1. zinc metaarsenite (ZnAs₂O₄) (space group P2₁/c): r2SCAN+rVV10 C46 -0.7 GPa
2. CaPt3O6 (space group Cmmm), electrons: HSE06+SOC maximum power factor divided by relaxation time at room temperature 10 ×10¹⁰ W/(m K² s), maximum power factor divided by relaxation time at 600 K 29 ×10¹⁰ W/(m K² s), maximum power factor divided by relaxation time at 900 K 46 ×10¹⁰ W/(m K² s)
3. C10H8Cl2AgI2N2 (space group P-1): v2-sregTM density of states N(E) averaged over approximately E_F ± 0.4 eV 0.110 states/eV per atom
4. Ca₄Bi₂O(001) covered by GdNbO₄(110): r2SCAN+rVV10 with HSE06 band edges (remark: 4f levels left out) barrier height for holes going from GdNbO₄ to Ca₄Bi₂O -4.67 eV, barrier height for electrons going from Ca₄Bi₂O to GdNbO₄ -0.405 eV
5. GaPdAg₃O₄ (space group P2/m): r2SCAN density 7.69 g/cm³, E_hull (compound itself excluded from the hull) 22 meV/atom, atomisation energy per atom 3.79 eV per atom, density of states at the Fermi energy 0.04 per eV per atom
6. Nd3TaO7 (space group C2221), (110) surface, ending in O over 2 O, from the bulk band edges: r2SCAN (remark: 4f levels left out) surface IP 6.12 eV
7. Mo₂SmRbO₈ (space group Pbcn), V_Sm defect: HSE06 (remark: further charges may be stable; 4f levels left out) (1+/0) level relative to the valence band maximum 1.10 eV, (1+/0) level's depth below the conduction band minimum 4.00 eV, (0/1-) level relative to the valence band maximum 2.37 eV, (0/1-) level's depth below the conduction band minimum 2.74 eV, (1-/3-) level relative to the valence band maximum 2.49 eV, (1-/3-) level's depth below the conduction band minimum 2.62 eV
8. RuBr₃F (space group P2/c): r2SCAN+rVV10 plasma frequency ω_p 1.37 eV, r.m.s. Fermi speed 2.10 ×10⁵ m/s, ρλ 90.6 ×10⁻¹⁶ Ω m², minimum plasma frequency 0.38 eV, ω_p,max 2.29 eV, resistivity × MFP along the best axis 42.5 ×10⁻¹⁶ Ω m²
9. NaI(110) covered by Al₅C₃N(0001): r2SCAN+rVV10 with HSE06 band edges barrier height for holes going from Al₅C₃N to NaI 1.25 eV, barrier height for electrons going from NaI to Al₅C₃N -0.920 eV
10. Al₄CuAg (space group P4/mcc): PBEsol bulk modulus B 101 GPa
11. Mg₂SbN (space group P6₃/mmc): r2SCAN shear modulus 39.0 GPa, Young's modulus of elasticity 101 GPa, lateral contraction ratio ν 0.29, density 4.59 g/cm³, incompressibility K 78.1 GPa, A^U 4.0
12. Bi₄ScY₂La (space group P2/m): r2SCAN+rVV10 electronic density of states N(E_F) with SO coupling 0.16 per eV per atom